Computed values

crystal & symmetry & theory & result \\
\hline
Br$_8$ORe$_2$ & P$\bar{1}$ & r2SCAN+rVV10 & mean Bader charge (Re) 1.76 e; mean Bader charge (O) -0.92 e; mean Bader charge (Br) -0.32 e \\
Eu$_3$O$_{10}$Os$_2$ & C2/m & DFT-r2SCAN & magnetisation 1.18 T; spin polarisation at Fermi level 99 % \\
AlMoO$_9$P$_2$ & P4/ncc & r2SCAN+U & distance to the next valence band of its spin 0.00 eV \\
CdSnAs$_2$(110)/cubic CdSe(110) heterojunction & - & r2SCAN+rVV10 with HSE06 band edges & valence offset (film less substrate) 0.839 eV; conduction offset (film less substrate) -0.360 eV \\